Calculated properties

r2SCAN meta-GGA gives RbSi3As3 (C2/m) (spin-restricted) a theoretical density of 3.23 g/cm³ and an E_coh per atom of 3.64 eV/atom.
rev-vdW-DF2 predicts that MgCd3Se4 (I-42m) has a theoretical density of 4.96 g/cm³ and a decomposition energy (negative if stable) of 5 meV atom⁻¹.
DFT (PBE) gives SiC (R-3m) a theoretical density of 3.10 g/cm³ and an E_coh per atom of 6.28 eV/atom. When SiC (moissanite (hexagonal), P63mc) is measured, the density is 3.2 g/cm³. When SiC (β, F-43m) is measured, the cohesive energy is 1227 kJ/mol, or 6.359 eV per atom (0 K, from formation enthalpies).
r2SCAN meta-GGA predicts that Rb4NaTlO4 (P2_12_12) has a theoretical density of 4.87 g/cm³ and an E_coh per atom of 2.98 eV/atom.